Calculated properties

## Nb3Au in Pm-3n
optPBE-vdW results
cell volume V (Z = 2): 144.3 Å³

## PdSnSe4 in P2_1/c
PBEsol results
cell volume V: 278.0 Å³
number of atoms in the cell: 12
volume per atom: 23.16 Å³

## Y2GaSbO7 in Imma
r2SCAN results
cell volume V (Z = 4): 528.9 Å³

## Ti2Cd in C2/m
PBEsol results
cell volume V: 105.8 Å³
number of formula units Z: 2

## KInF4 in I4/mcm
PBE results
cell volume V: 362.1 Å³
number of atoms in the cell: 24

## NbV2Si in Ama2
PET-OMat-S (machine-learned potential) results
cell volume V: 230.6 Å³
number of formula units Z: 4

## Zr2V3N5 in R-3m
MACE-MPA-0 (machine-learned potential) results
cell volume V (hexagonal axes, Z = 3): 304.1 Å³

## AgCuIn4 in P4/mmm
PET-OMat-S (machine-learned potential) results
cell volume V (6 atoms): 140.2 Å³

## KNaZn3O4 in Cm
r2SCAN results
cell volume V (18 atoms): 240.5 Å³

## V6GeSe in Pm-3
PBE results
cell volume V: 106.5 Å³
number of atoms in the cell: 8
volume per atom: 13.31 Å³

## Y4Hf3ZrSb4 in C2/m
HISS results
cell volume V: 598.9 Å³
number of formula units Z: 2

## Ru2PdNi3GeSi2 in Amm2
OFR2 results
cell volume V: 221.0 Å³
number of atoms in the cell: 18
volume per atom: 12.28 Å³

## LiSc2Rh5B2 in P4/mmm
r2SCAN results
cell volume V (10 atoms): 135.7 Å³

## KNa5P2 in Immm
r²SCAN+rVV10 results
cell volume V: 460.0 Å³
number of atoms in the cell: 16

## Ag4SrPbO4 in C2
PBEsol results
cell volume V: 348.0 Å³
number of atoms in the cell: 20

## Li2MgSn in F-43m
MS0 results
cell volume V: 305.6 Å³
number of atoms in the cell: 16